Computed values

When the (100) TiNbO4 surface [#65] (slab: large) is calculated with RPBE, the CO adsorption energy (RPBE) is -0.16 eV.